Compound & Symmetry & measured & Functional & Average hole effective mass (HSE06) [m0] \\
\hline
β-GaN & - & GaN (zincblende, wurtzite): hole mass 0.6 m_e (300 K) & HSE06 with spin-orbit coupling where it matters, averaged at 300 K, over all directions & 0.96 \\
C8MgSi8 & R-3m & - & HSE06 with spin-orbit coupling where it matters, averaged at 300 K, over all directions & 0.94 \\
thortveitite-type Ge2In2O7 & - & - & HSE06 with spin-orbit coupling where it matters, averaged at 300 K, over all directions & 2.59 \\